compound	space group	functional	result
tetragonal Ir5Mg2SiB2	P4/mbm	r2SCAN	unit cell volume 252.2 Å³; number of atoms in the cell 20
BeZnCdTe3	Cc	PBEsol	unit cell volume (Z = 4) 662.6 Å³
LaTh2Sb3	P-3m1	r2SCAN	unit cell volume 199.5 Å³; number of formula units Z 1; volume per atom 33.25 Å³
orthorhombic W5NbTa2	Amm2	r2SCAN	unit cell volume 529.1 Å³; number of formula units Z 4; volume per atom 16.53 Å³
rhombohedral Ga2BiLaO6	R32	RPBE	unit cell volume (hexagonal axes, Z = 3) 377.3 Å³; volume per atom 12.58 Å³
PbSiO4	P2/c	PET-OMat-S (machine-learned potential)	unit cell volume 131.1 Å³; number of formula units Z 2
NiCoF6	R-3	r2SCAN+U	unit cell volume (hexagonal axes) 262.8 Å³; number of atoms in the cell 24
monoclinic CdPbSSe	P2/m	r2SCAN	unit cell volume 199.4 Å³; number of formula units Z 2
monoclinic CoPt3Si4	Pm	PET-OMat-S (machine-learned potential)	unit cell volume 115.0 Å³; number of atoms in the cell 8; volume per atom 14.38 Å³
hexagonal Al2GaInN4	P-6m2	PBE+D3(BJ)-ATM	unit cell volume 93.44 Å³; number of formula units Z 1
hexagonal Ga6Al2Hf	P6/mmm	PBEsol	unit cell volume 152.3 Å³; number of formula units Z 1; volume per atom 16.93 Å³
triclinic K3RbCs2TeS2Se3	P1	r2SCAN	unit cell volume (Z = 1) 473.0 Å³
ZrV2O7	R-3	r2SCAN	unit cell volume (hexagonal axes, Z = 3) 582.3 Å³
tetragonal Sr6CN2S	P4/mmm	PBE	unit cell volume 254.7 Å³; number of formula units Z 1
tetragonal Al4Pt2Ru2Co	I4/mmm	r2SCAN	unit cell volume (18 atoms) 239.6 Å³
monoclinic UCrPb2O6	C2/m	r2SCAN+U	unit cell volume (Z = 2) 275.6 Å³